When HfPdRhZn (space group I-4m2) is calculated with r2SCAN, the N(EF) is 0.29 per eV per atom.
When Sc5Zn2Ga5 (space group Immm) is calculated with r2SCAN, the N(EF) is 0.39 per eV per atom.
We ran r2SCAN on AuInMg₅ (space group P4/mmm) and found that its N(EF) is 0.31 per eV per atom.
When MnNiCuGa (space group F-43m) is calculated with r2SCAN, the N(EF) is 0.43 per eV per atom.
When Cu₂Mg₅Y (space group Immm) is calculated with r2SCAN, the N(EF) is 0.51 per eV per atom.
When F₁₂NiRh₃Tl₂ (space group R-3m) is calculated with r2SCAN+U, the N(EF) is 0.25 per eV per atom.
We ran r2SCAN on CaMg₃Ni (space group Cmmm) and found that its N(EF) is 0.57 per eV per atom.
We ran r2SCAN on Ir₃Ni₂Y (space group P6/mmm) and found that its N(EF) is 0.77 per eV per atom.
We ran r2SCAN on AgCa₂Ni₂ (space group Immm) and found that its N(EF) is 0.40 per eV per atom.
When Au₂BaSi₂ (space group P4/nmm) is calculated with r2SCAN, the N(EF) is 0.46 per eV per atom.
When Ca₃Ga₉Pt₂ (space group Immm) is calculated with r2SCAN, the N(EF) is 0.31 per eV per atom.
We ran r2SCAN on AgCaIn₃ (space group P2₁/m) and found that its N(EF) is 0.32 per eV per atom.